We ran r2SCAN on ordered InSb0.5As0.5 in #8 and found that its formation energy is -0.29 eV/atom.

We ran PBEsol on Zr3LaN4 in #221 and found that its formation energy is -1.56 eV/atom.

When Ti3Sr2O8 in #65 is calculated with r²SCAN+U, the formation energy is -3.38 eV/atom.

When VAgLiKTe4 in #82 is calculated with PBEsol, the formation energy is -0.38 eV/atom.

When RhYF7 in #14 is calculated with r2SCAN, the formation energy is -2.93 eV/atom.

We ran r2SCAN on chalcopyrite CuBSe2 and found that its formation energy is -0.19 eV/atom.

When Cs3Te2Se2 in P-1 is calculated with r²SCAN+rVV10, the formation energy is -0.95 eV/atom.

When SnCuSc2 in #216 is calculated with PBEsol, the formation energy is -0.05 eV/atom.

When Cs2MgI4 in I4/mmm is calculated with PET-MAD-S 1.6 (machine-learned potential), the formation energy is -1.70 eV/atom.

When PdIrHfSc in #216 is calculated with BLYP+SOC, the formation energy is -0.98 eV/atom.

When Hf2Hg3Cs2S8 in #2 is calculated with MACE-MPA-0 (machine-learned potential), the formation energy is -0.93 eV/atom.

When MoCoKS3 in #11 is calculated with r2SCAN, the formation energy is -0.90 eV/atom.

When Sn3In3RhNi5 in #25 is calculated with r2SCAN, the formation energy is -0.26 eV/atom.

We ran HSE06 on MoZr3C2N2 in #187 (remark: doubtful: it includes the strain energy of another functional's geometry) and found that its formation energy is -1.12 eV/atom.

We ran PBEsol on HgZn2CdSe3Te in #9 and found that its formation energy is -0.44 eV/atom.

We ran r²SCAN+U on Ta2CuO6 in #12 and found that its formation energy is -2.59 eV/atom.

We ran r2SCAN on WTi2Mg in #123 and found that its formation energy is 0.06 eV/atom.

When GaIn3AsSb3 in #6 is calculated with r2SCAN, the formation energy is -0.26 eV/atom.

We ran BEEF-vdW on Pd2TiMg in #225 and found that its formation energy is -0.57 eV/atom.

When Zr3SnO8 in P1 is calculated with r2SCAN, the formation energy is -3.24 eV/atom.

When Rh4ScLa2P3 in #115 is calculated with r2SCAN, the formation energy is -1.21 eV/atom.

When SnNbLi4F12 in #12 is calculated with PET-MAD-S 1.6 (machine-learned potential), the formation energy is -3.13 eV/atom.

When Sn2PtIrLa in #129 is calculated with r2SCAN, the formation energy is -0.82 eV/atom.

We ran r²SCAN+rVV10 on Al6AgCuNi4 in #12 and found that its formation energy is -0.46 eV/atom.